DFT results

Task: estimate the DFT (r2SCAN) result for monoclinic Pb₂HgICl₃ in Cm.
Answer: ΔH_f -1.0 eV/atom